Calculated properties

Crystal  Symmetry  Method  Phonon entropy at 50 K [J/(mol K)]  Phonon entropy at 100 K [J/(mol K)]  Phonon entropy at 200 K [J/(mol K)]  Phonon entropy at 298 K [J/(mol K)]  Phonon entropy at 600 K [J/(mol K)]  Phonon entropy at 1000 K [J/(mol K)]
monoclinic Ba2Ca(BO3)2  C2/m, #12  DFT (r2SCAN)  21  69  160  230  382  510
rhombohedral ordered Sr3.5Ca0.5PtO6  R32, #155  DFT (r2SCAN)  18  69  174  258  431  568
Ni2GeO4  Fd-3m  r2SCAN+U  3.5  21.0  69.3  115.5  218.4  303.1
rhombohedral Lu6RuO12  R-3, #148  DFT (r2SCAN)  36  120  285  424  716  950